Computed values

TmCsSiS4 (No. 19) by r2SCAN+rVV10 and r2SCAN → electron Frohlich coupling 4.19, electron polaron binding 108 meV, hole Frohlich coupling 4.51, hole polaron binding 117 meV, mean longitudinal polar phonon 25 meV
amorphous Nb2O5, N on O's site by hybrid DFT (HSE06) (remark: this method failed its lab check; a learned potential made the glass) → standard deviation over sites of the transition level above valence band (+1/0) 0.36 eV, standard deviation over sites of the transition level above valence band (0/-1) 0.19 eV, standard deviation over sites of the transition level above valence band (+1/-1) 0.26 eV